Q: What does r²SCAN give for Ni2VMg (P4/mmm, #123)?
A: The ω_p is 3.31 eV, the root-mean-square Fermi velocity is 2.97 ×10⁵ m/s, the product of electrical resistivity ρ and carrier mean free path λ is 16.0 ×10⁻¹⁶ Ω m², the smallest principal plasma frequency is 3.17 eV, the largest principal value of ω_p is 3.56 eV and the resistivity scaling figure of merit ρλ for the best axis is 15.7 ×10⁻¹⁶ Ω m².

Q: What does r2SCAN with HSE06 band edges give for a native O interstitial (O(i)) in strontium germanate (P-1, #2)?
A: The ε(1+/0) − E_v is 1.17 eV, the E_c − ε(1+/0) is 4.08 eV, the ε(0/2−) − E_v is 2.64 eV and the E_c − ε(0/2−) is 2.61 eV.

Task: estimate the r²SCAN result for Ni2MgY6 (Immm, #71).
Answer: Y 4d PDOS at E_F (states/eV/Y atom) 1.13 and Ni 3d PDOS at E_F (states/eV/Ni atom) 0.37

Q: What does r²SCAN give for ZnAu6La2 (P-3m1, #164)?
A: The enthalpy of formation is -0.7 eV atom⁻¹.

Q: What does r2SCAN + SOC give for wurtzite indium arsenide (P6_3mc, #186) (remark: The undoped crystal's own electrons and holes change the coefficient by 10 μV/K or more up to 10¹⁸ per cm³ at 300 K, up to 10¹⁹ at 600 K and up to 10¹⁹ at 900 K, and the second set's often at heavier doping and lower temperature too. Those values, of which some even have their sign reversed, hang on the gap, and on giving electrons and holes the same relaxation time. r2SCAN usually makes a gap too narrow. HSE06 gives these bands a gap of 0.36 eV)?
A: The thermopower S (undoped, a direction, 300 K) is -167 μV/K, the thermopower S (undoped, a direction, 600 K) is -114 μV/K, the thermopower S (undoped, a direction, 900 K) is -98 μV/K, the thermoelectric power of the undoped crystal parallel to the c axis at 300 K is -187 μV/K, the thermoelectric power of the undoped crystal parallel to the c axis at 600 K is -131 μV/K and the thermoelectric power of the undoped crystal parallel to the c axis at 900 K is -116 μV/K.

Task: estimate the r²SCAN result for Cu4Pd8Sr (I4/mmm, #139).
Answer: cell volume per atom 15 Å³/atom

Task: estimate the r²SCAN result for Zn3Ta (I4/mmm, #139).
Answer: bulk modulus B 138 GPa

Q: What does r2SCAN+rVV10 and r2SCAN give for Ca4Sb2Te (I-42d)?
A: The electron–LO-phonon coupling constant α_e is 1.31, the E_b (electron polaron) is 33 meV, the m*_pol (electron) is 1.3 m0, the Fröhlich α (holes) is 0.792, the polaron binding energy E_p (holes) is 20 meV and the polaron mass for holes is 0.46 m0.